NaTbCl4 (space group P-1)
functional: r²SCAN+rVV10
unit cell volume (12 atoms): 293.8 Å³

Mg2Ru3O8 (space group C2/m)
functional: r²SCAN+U
unit cell volume (Z = 2): 298.2 Å³
volume per atom: 11.47 Å³

trigonal Co5MnPd2 (space group P3m1, #156)
functional: DFT (LDA)
remark: doubtful
unit cell volume (Z = 1): 89.29 Å³
volume per atom: 11.16 Å³

Mg2Cd3Se5 (space group I-4m2)
functional: DFT (LDA)
unit cell volume: 526.7 Å³
number of atoms in the cell: 20

trigonal CoSiW (space group P3_112, #151)
functional: DFT-PBEsol
unit cell volume: 114.0 Å³
number of formula units Z: 3

TiIrRh2 (space group P4/mmm)
functional: DFT-PBEsol
unit cell volume (4 atoms): 55.37 Å³

rhombohedral AsO3Tl3 (space group R3m, #160)
functional: TPSS
unit cell volume (hexagonal axes): 447.1 Å³
number of atoms in the cell: 21

Zr2OsSi2 (space group C2/m)
functional: DFT-PBEsol
unit cell volume: 334.8 Å³
number of formula units Z: 4

tetragonal Al8Si (space group I4/mmm, #139)
functional: DFT-r2SCAN
unit cell volume (18 atoms): 281.2 Å³
volume per atom: 15.62 Å³

chalcopyrite silver selenogallate
functional: DFT-PBE
unit cell volume: 411.7 Å³
number of formula units Z: 4

MgRuSi (space group I4mm)
functional: DFT-r2SCAN
unit cell volume (Z = 2): 87.30 Å³
volume per atom: 14.55 Å³

tetragonal ordered Al0.6Ga0.4N (space group I-4m2, #119)
functional: SevenNet-l3i5 (machine-learned potential)
unit cell volume (20 atoms): 221.3 Å³

monoclinic Al2NbPtTa4 (space group Pm, #6)
functional: mBEEF
unit cell volume: 130.5 Å³
number of atoms in the cell: 8

gamma-germanium(II) telluride
functional: rVV10
unit cell volume: 233.1 Å³
number of atoms in the cell: 8

ilmenite-type CuO3V (space group R-3, #148)
functional: DFT-r2SCAN
unit cell volume (hexagonal axes): 296.7 Å³
number of formula units Z: 6

tetragonal lithium aluminum diselenide (space group I-42d, #122)
functional: DFT-PBEsol
unit cell volume: 366.9 Å³
number of formula units Z: 4

orthorhombic C2Mn5Mo (space group Cmmm, #65)
functional: DFT-r2SCAN
unit cell volume: 186.4 Å³
number of formula units Z: 2
volume per atom: 11.65 Å³

monoclinic S4Se3TeW4 (space group Pm, #6)
functional: r²SCAN+rVV10
unit cell volume: 241.6 Å³
number of atoms in the cell: 12

orthorhombic LaNi (space group Cmcm, #63)
functional: revTPSS
unit cell volume: 176.2 Å³
number of atoms in the cell: 8

orthorhombic CaCs2Te2 (space group Ibam, #72)
functional: r²SCAN+D3(BJ)-ATM
unit cell volume: 991.5 Å³
number of atoms in the cell: 20

orthorhombic AtEuHO (space group Pnma, #62)
functional: DFT-r2SCAN
unit cell volume: 365.8 Å³
number of atoms in the cell: 16

trigonal Be4Mg2Se3Te3 (space group P3m1, #156)
functional: DFT-HSE06
unit cell volume: 273.5 Å³
number of formula units Z: 1
volume per atom: 22.79 Å³

monoclinic O8Si3Ti (space group C2/m, #12)
functional: PET-OMAD-S (machine-learned potential)
unit cell volume (24 atoms): 202.8 Å³

orthorhombic F2Li (space group Cmce, #64)
functional: rVV10
unit cell volume (12 atoms): 116.3 Å³